Formula  Symmetry  Theory  Remark  Result
SrPtF  R-3m  r2SCAN  -  cell volume (hexagonal axes) 373.3 Å³; number of formula units Z 6
C1 Ge2 Pb2 Sn1  #119  HSE06  -  cell volume 312.3 Å³; number of formula units Z 2
sodium tetrafluoroaurate  #140  LDA  -  cell volume 303.2 Å³; number of formula units Z 4
Al5 As6 In2 Sb1  #160  vdW-DF3-opt1  -  cell volume (hexagonal axes) 1063 Å³; number of formula units Z 3
Ir2 Mn1 Sn4  #166  MACE-MPA-0 (machine-learned potential)  not the ground state  cell volume (hexagonal axes, 21 atoms) 418.0 Å³
Ag1 In1  #74  r2SCAN  -  cell volume 335.7 Å³; number of atoms in the cell 16
C2 N4 Th1  #148  r2SCAN  -  cell volume (hexagonal axes) 1301 Å³; number of formula units Z 9
Cu6 Pd1  #166  r2SCAN  -  cell volume (hexagonal axes, Z = 3) 252.2 Å³; volume per atom 12.01 Å³
Bi13 Cl8 Se4 Te12  #166  rev-vdW-DF2  -  cell volume (hexagonal axes, 111 atoms) 3611 Å³
PtNiSi  F-43m  LAK  -  cell volume 171.1 Å³; number of formula units Z 4
As1 Ga3 In1 Sb3  #156  HSE06  -  cell volume 231.3 Å³; number of formula units Z 1; volume per atom 28.91 Å³
Ac2 Br1 H2 P1  #164  r2SCAN  -  cell volume 135.2 Å³; number of atoms in the cell 6
Ge2 Sn1 Te3  #8  PET-OMAD-S (machine-learned potential)  -  cell volume (Z = 2) 331.2 Å³
GaTaO4  I41/amd  PBEsol  -  cell volume (Z = 4) 264.4 Å³
Mo1 Nb3 Ru2  #65  r2SCAN  -  cell volume (12 atoms) 192.4 Å³
hexagonal close-packed barium  -  PBEsol  -  cell volume (2 atoms) 115.3 Å³; volume per atom 57.64 Å³
Pd6 Sc1 Sn2  #189  PET-MAD-S 1.6 (machine-learned potential)  -  cell volume 152.2 Å³; number of formula units Z 1
Bi1 Ca4 N2 Sb1 Zn2  #6  MACE-MPA-0 (machine-learned potential)  -  cell volume 224.0 Å³; number of formula units Z 1; volume per atom 22.40 Å³
Ni1 Pt1 Ru2  #99  PBE  -  cell volume (Z = 1) 54.28 Å³
Hf2Ta2Al3  P6/mmm  PBEsol  -  cell volume 121.5 Å³; number of atoms in the cell 7; volume per atom 17.36 Å³
C2 F5 La1 N4 Ra3  #8  HSE06  -  cell volume (Z = 2) 530.7 Å³; volume per atom 17.69 Å³
Ag1 N1 Rh1 Sr2  #123  MACE-MPA-0 (machine-learned potential)  -  cell volume (5 atoms) 115.4 Å³
KLiS  P-6m2  r2SCAN  -  cell volume 68.74 Å³; number of atoms in the cell 3
Co1 Cr2  #227  r2SCAN  -  cell volume (24 atoms) 269.3 Å³; volume per atom 11.22 Å³